{"compound": "LaMoN₃", "space_group": "Ama2, orthorhombic", "method": "r2SCAN meta-GGA", "remark": "has imaginary modes", "phonon ω_min (imaginary modes negative) [cm⁻¹]": -18, "upper limit of the phonon spectrum [cm⁻¹]": 956, "highest zone-centre LO frequency [cm⁻¹]": 956}
{"compound": "AgCuHgSiS₄", "space_group": "I4̄, tetragonal", "system": "electrons in the conduction band", "method": "HSE06 + spin-orbit coupling", "thermoelectric power (TEP) at 900 K with doping of 1e+18 per cubic centimetre [uV/K]": -455, "thermoelectric power (TEP) at 900 K with doping of 1e+19 per cubic centimetre [uV/K]": -264, "thermoelectric power (TEP) at 900 K with doping of 1e+20 per cubic centimetre [uV/K]": -125}
{"compound": "Mg3Cu8Ag", "space_group": "P3m1", "method": "r2SCAN meta-GGA", "g(EF) [per eV per atom]": 0.33}
{"compound": "SrPbTe₂", "space_group": "P4/mmm, tetragonal", "method": "DFT (PBEsol)", "calculated lowest direct band-gap energy E_dir [eV]": 1.078}
{"compound": "Ni₂Rh₂GeSi", "space_group": "P4mm, tetragonal", "method": "r2SCAN meta-GGA", "g(EF) [per eV per atom]": 0.71}
{"compound": "β-HfMo2O8", "space_group": "C2/c", "system": "Cl on O's site, site 8f at 0.13 0.46 0.66, in the growth that favours it most", "method": "r2SCAN with HSE06 band edges", "remark": "further charges may be stable", "formation energy (charge +1, Fermi level at VBM) [eV]": -1.53, "formation energy (charge 0, Fermi level at VBM) [eV]": 1.34}
{"compound": "columbite-type ZnV₂O₆", "system": "N-on-O substitution, Wyckoff position 8d at (0.08, 0.12, 0.6)", "method": "r2SCAN with HSE06 band edges", "remark": "further charges may be stable", "zero-phonon line for electron capture in charge state 0 [eV]": 2.00, "structural relaxation energy after a defect of charge 0 captures an electron [eV]": 0.77, "⟨ħω⟩ (e⁻ capture, initial q = 0) [meV]": 77, "Huang–Rhys factor (lower bound) for electron capture in the 0 charge state": 10.0, "configuration-coordinate crossing-point barrier for electron capture by the 0 charge state [eV]": 0.50, "emission peak energy for radiative electron capture in charge state 0 [eV]": 1.23}
{"compound": "cuprite Cu₂O", "system": "Heᵢ diffusion, q = 0", "method": "r2SCAN meta-GGA", "energy barrier for three-dimensional migration [eV]": 0.03}
{"compound": "benitoite-type KMgP₃O₉", "method": "r2SCAN meta-GGA", "remark": "has imaginary modes", "phonon ω_min (imaginary modes negative) [cm⁻¹]": -26, "upper limit of the phonon spectrum [cm⁻¹]": 1355}
{"compound": "Y₂Pd₃AuSi₄", "space_group": "P4̄m2, tetragonal", "method": "r2SCAN meta-GGA", "imaginary dielectric function ε2 (interband only) at 0.5 eV": 31, "imaginary dielectric function ε2 (interband only) at 0.75 eV": 28, "imaginary dielectric function ε2 (interband only) at 1 eV": 24, "imaginary dielectric function ε2 (interband only) at 1.25 eV": 22, "imaginary dielectric function ε2 (interband only) at 1.5 eV": 17, "imaginary dielectric function ε2 (interband only) at 2 eV": 13}
{"compound": "VNi₄P₁₆", "space_group": "C2/c, monoclinic", "method": "r2SCAN meta-GGA", "shortest P–P bond length [Å]": 2.19, "shortest Ni–P bond length [Å]": 2.21, "shortest V–P bond length [Å]": 2.41}
{"compound": "Cr₃CoTe₈", "space_group": "C2/m, monoclinic", "system": "two-dimensional crystal, 1L", "method": "HSE12s", "calculated band-gap energy [eV]": 0.00}
{"compound": "TaNi₁₄Si", "space_group": "P4/mmm, tetragonal", "method": "r2SCAN meta-GGA", "energy above the convex hull [meV/atom]": 55, "cohesive energy of the solid [eV/atom]": 5.00, "crystallographic density Dx [g/cm3]": 9.82, "formation energy E_f calculated with spin–orbit coupling (SOC) [eV/atom]": -0.140}
{"compound": "Ni₂Ge₃O₈", "space_group": "C2/m, monoclinic", "method": "Boltzmann equation in r2SCAN+U", "remark": "without scattering by spins", "lattice thermal conductivity anisotropy κ_max/κ_min at 300 K (r2SCAN+U, BTE)": 1.69, "lattice thermal conductivity along the least conductive direction at 300 K (BTE, r2SCAN+U) [W m⁻¹ K⁻¹]": 13.66, "average lattice thermal conductivity at 300 K from the Boltzmann transport equation with r2SCAN+U [W m⁻¹ K⁻¹]": 18.56}
{"compound": "WSnS4", "space_group": "Cm", "system": "on the lattice of WSnSe4", "method": "optB88-vdW", "electronic DOS in a window of about ±0.2 eV centered on the Fermi energy [states/eV per atom]": 0.406}
{"compound": "Hf₃CN₂", "space_group": "I4/mmm, tetragonal", "method": "HSE06 hybrid DFT", "electronic DOS in a window of about ±0.2 eV centered on the Fermi energy [states/eV per atom]": 0.192}